First-principles data

Task: estimate the a fit to the RPA's screening (on r2SCAN's bands) result for NaSrHfNbO₆ (F-43m, #216).
Answer: reciprocal screening length 1.38 Å⁻¹

Q: What does a fit to the RPA's screening (on r2SCAN's bands) give for ordered Ba₀.₅Sr₀.₅Hf₀.₅Zr₀.₅O₃ (F-43m, #216)?
A: The reciprocal screening length is 1.42 Å⁻¹.